First-principles data

PET-OMAD-S (machine-learned potential) gives trigonal Be2LiNaAs2 in P-3m1 a G_VRH of 37.09 GPa, an E_VRH of 89.22 GPa, an elastic stiffness c11 of 167.1 GPa, an elastic stiffness c12 of 40.38 GPa, an elastic stiffness c13 of 12.02 GPa and an elastic stiffness c33 of 57.11 GPa. r2SCAN meta-GGA predicts that Sb on Sn's site next to a vacancy of Sn in rutile SnO2 in P42/mnm (remark: Sb_Sn–v_Sn can rearrange into a lower defect) has a lowest energy found at a separation of 4.76 Å relative to the nearest-neighbor pair (charge state -3) of 0.90 eV. PET-OMat-S (machine-learned potential) gives tetragonal Pd2PtMg in P4/mmm (under biaxial strain of +1% in the (001) plane) a wavenumber of the lowest-lying optical phonon at the Brillouin zone centre (negative if imaginary) of 113.2 cm^-1. r2SCAN+rVV10 predicts that LaCu2 (0001) (P6/mmm) on Al5C3N (0001) (P63/mmc) has a shortest distance across the interface of 2.10 Å and an interface dipole Δ of 0.963 eV. r2SCAN+rVV10 predicts that triclinic C18H12N6NiS4 in P-1 has an energy above hull (E_hull) of 286 meV/atom, a cohesive energy (E_coh) of 5.10 eV per atom and a density of 1.66 g cm⁻³. r2SCAN shifted to the HSE06 gap gives trigonal Cd2RuC6N6 in P-31m a refractive index for 589 nm light polarised normal to the c axis of 1.94 and an index of refraction for c-polarized light (589 nm) of 2.09. r2SCAN meta-GGA gives shandite-type Pb2Ni3Se2 in R-3m a 3d-projected electron count per Ni site in the occupied bands of 8.9, an EF-referenced center of mass of the occupied Ni 3d partial DOS of -1.67 eV, a 6s-projected electron count per Pb site in the occupied bands of 1.9, an EF-referenced center of mass of the occupied Pb 6s partial DOS of -8.54 eV, a 6p-projected electron count per Pb site in the occupied bands of 2.2 and an EF-referenced center of mass of the occupied Pb 6p partial DOS of -3.43 eV. HSE06 hybrid DFT predicts that a N interstitial defect in non-crystalline TiO2 (remark: this method missed its lab check; a learned potential made the glass) has a standard deviation over sites of the vertical charge transition level above the VBM, charge +1 to 0 of 0.16 eV, a standard deviation over sites of the vertical charge transition level above the VBM, charge 0 to +1 of 0.11 eV, a standard deviation over sites of the vertical charge transition level above the VBM, charge 0 to -1 of 0.23 eV, a standard deviation over sites of the vertical charge transition level above the VBM, charge -1 to 0 of 0.53 eV, a standard deviation over sites of the vertical charge transition level above the VBM, charge -2 to -1 of 0.98 eV and a standard deviation over sites of the vertical charge transition level above the VBM, charge -2 to -3 of 0.39 eV.